[EV93] rhombohedral HoOF (remark: other calculations of this phase find no net moment): total spin moment = 4.00 μB/formula unit